According to SevenNet-l3i5 (machine-learned potential), AlLuH6 (space group R-3m, No. 166) has a cell volume V (hexagonal axes, 24 atoms) of 192.5 Å³. According to PET-MAD-S 1.6+D3(BJ) (machine-learned potential), TiBaO2S (space group P4/mmm, No. 123) has a cell volume V of 79.21 Å³, a number of formula units Z of 1 and a volume per atom of 15.84 Å³. According to MACE-MPA-0 (machine-learned potential), tetragonal double perovskite WZnSr2O6 has a cell volume V (Z = 2) of 261.5 Å³ and a volume per atom of 13.08 Å³. According to SevenNet-l3i5 (machine-learned potential), LiC6 (space group P6/mmm, No. 191) has a cell volume V (7 atoms) of 60.14 Å³. At the DFT (PBEsol) level, InZnAgPd (space group F-43m, No. 216) shows a cell volume V of 260.1 Å³ and a number of atoms in the cell of 16. At the r2SCAN+rVV10 level, YGd3O6 (space group R-3, No. 148) shows a cell volume V (hexagonal axes, Z = 6) of 926.4 Å³. At the Tersoff (force field) level, ordered Si0.5Ge0.5 (space group Cm, No. 8) shows a cell volume V (12 atoms) of 255.3 Å³. At the PET-OMat-S (machine-learned potential) level, Mo5NbTi4 (space group P4/mmm, No. 123) shows a cell volume V of 160.3 Å³ and a number of formula units Z of 1. According to r2SCAN meta-GGA, Fe2Mn8V9 (space group R3, No. 146) has a cell volume V (hexagonal axes, Z = 6) of 1501 Å³. According to DFT (PBEsol), Hg3TiHf2B4 (space group P-3m1, No. 164) has a cell volume V (Z = 1) of 137.5 Å³. According to r2SCAN meta-GGA, GaAu3Y2 (space group Pmm2, No. 25) has a cell volume V of 127.2 Å³ and a number of formula units Z of 1. At the r2SCAN meta-GGA level, Zn3MgS3Se (space group P3m1, No. 156) shows a cell volume V of 168.9 Å³ and a number of formula units Z of 1.